DFT results

Task: estimate the r2SCAN meta-GGA result for the (010) surface of YCo4Ga in Cmmm.
Answer: surface energy 1.59 J/m2

Q: What does r2SCAN+rVV10 give for non-crystalline Ag$_5$As$_{37}$S$_{58}$ (at.%) (remark: a learned potential made the glass; this method failed its lab check; its conductivities tend to be low)?
A: The Allen-Feldman thermal conductivity at 300 K is 0.201 W/(m K) and the thermal diffusivity at 300 K is 0.133 mm²/s.